[r2SCAN+U] MoO3 [P21]: volume of the conventional unit cell = 360.5 Å³, number of atoms in the cell = 24, volume per atom = 15.02 Å³
[PBEsol] PtRhB2 [F222] (remark: doubtful: it relaxed to a cell whose proportions differ from the given one's by over 8%): volume of the conventional unit cell (Z = 4) = 211.5 Å³
[LDA] ZnCd3Se4 [I-42m]: volume of the conventional unit cell (16 atoms) = 362.1 Å³
[optB88-vdW] Sn3Se4Te2 [P3m1]: volume of the conventional unit cell (Z = 1) = 264.4 Å³